{"formula": "SbNS2F6", "sg": "C2/m", "xc": "rev-vdW-DF2", "net magnetic moment [μB per formula unit]": 0.00}
{"formula": "TaCo₆Al", "sg": "P4/mmm, tetragonal", "xc": "AM05", "remark": "another spin order may be lower", "total magnetic moment per formula unit [μB]": 5.26}